DFT results

La2FeAlO6 (space group I4/m); rev-vdW-DF2+U (remark: not the ground state); largest spin moment on one atom 4.350 μB
perovskite CrInO3 (001), thickness t = 7.7 Å; r2SCAN+rVV10 (remark: not the ground state); largest spin moment on one atom 2.526 μB